First-principles data

Formula & Symmetry & Case & Method & Result \\
\hline
orthorhombic MgZnO$_{2}$ & Pmmn & - & rigid-ion Morse (force field) & volume per atom 9.3 Å3/atom \\
interface between Co(0001) and Hf-terminated SrHfO$_{3}$(010) (orthorhombic perovskite structure) & - & - & r²SCAN+rVV10 with HSE06 band edges & electron injection barrier 2.56 eV \\
trigonal CaInFeF$_{6}$ & P312 & - & r2SCAN meta-GGA & θ$_{D}$ from elastic constants 208.2 K \\
paralaurionite (lead hydroxychloride) & - & - & r²SCAN+rVV10 & wavenumber shift per unit pressure of the highest-lying mode 4.3 cm-1/GPa; mode gamma of the highest-energy phonon 0.04; minimum mode Grüneisen parameter γ$_{min}$ (ω ≥ 50 cm-1) -0.56; incompressibility 37 GPa \\
tetragonal TiCuGa$_{2}$ & P4/mmm & - & r2SCAN meta-GGA & zz component of the Ti electric-field-gradient tensor in its principal axis system 0.50 ×10²¹ V/m²; quadrupole asymmetry parameter for titanium 0.00; size of the Ti NMR quadrupolar coupling C$_{Q}$ 3.00 MHz; highest NQR transition frequency for Ti 0.643 MHz; zz component of the Cu electric-field-gradient tensor in its principal axis system 2.78 ×10²¹ V/m²; quadrupole asymmetry parameter for copper 0.00 \\
cubic YCuAgIn & F$\bar{4}$3m & (1 0 0)-oriented surface, top layer a half-occupied layer of CuAg, then YIn & r2SCAN meta-GGA & E$_{vac}$ − E$_{F}$ 3.93 eV \\
orthorhombic Ba$_{3}$SeS$_{2}$ & Immm & - & r²SCAN+rVV10 & root mean square displacement (RMSD) of Ba along the crystallographic a axis at 298 K 0.101 Å; b-axis RMS displacement of Ba at 298 K 0.103 Å; rms displacement of Ba along c at 298 K 0.101 Å; root mean square displacement (RMSD) of Se along the crystallographic a axis at 298 K 0.106 Å; b-axis RMS displacement of Se at 298 K 0.102 Å; rms displacement of Se along c at 298 K 0.105 Å \\
cubic CdTe(110)/tetragonal AlInAs$_{2}$(112) [zincblende (110)] & - & - & r²SCAN+rVV10 & work of separation W$_{sep}$ 0.458 J/m²; shortest film–substrate distance 2.62 Å; interface dipole -0.0838 eV \\